Calculated properties

magnesium indium selenide (MgIn₂Se₄) in No. 111 by PBEsol → lowest zone-center optical phonon frequency (negative if imaginary) 52.15 cm⁻¹, directionally averaged linear coefficient of thermal expansion (CTE) at 300 K 7.910 ppm/°C, macroscopic Grüneisen parameter at 300 K 0.538, Cp at 300 K 166.39 J/(mol K), entropy at 298.15 K 276.15 J/(mol K)